Sr-Mg-Al compound Sr3MgAl (Cmcm) by r2SCAN -> states at the Fermi level per eV per atom of its element (Sr 4d) 0.62, states at the Fermi level per eV per atom of its element (Al 3p) 0.94
Ca-Sc-Rh compound CaSc2Rh3 (P4/mmm) by r2SCAN -> states at the Fermi level per eV per atom of its element (Ca 3d) 0.21, states at the Fermi level per eV per atom of its element (Sc 3d) 0.27, states at the Fermi level per eV per atom of its element (Rh 4d) 0.18
Mg-Ag-In compound MgAg3In (P21/c) by r2SCAN -> states at the Fermi level per eV per atom of its element (Ag 4d) 0.041, states at the Fermi level per eV per atom of its element (In 5s) 0.10, states at the Fermi level per eV per atom of its element (In 5p) 0.53
V-Fe-Pd compound VFePd2 (P4/mmm) by r2SCAN -> states at the Fermi level per eV per atom of its element (V 3d) 1.07, states at the Fermi level per eV per atom of its element (Fe 3d) 0.54, states at the Fermi level per eV per atom of its element (Pd 4d) 0.28